Hg3STe2 [Cm, no. 8] by DFT-PBEsol -> cell volume (Z = 2) 376.6 Å³, volume per atom 31.39 Å³
Ni5Ge3 [C2/c, no. 15] by DFT (r2SCAN) -> unit cell volume 387.5 Å³, number of formula units Z 4, volume per atom 12.11 Å³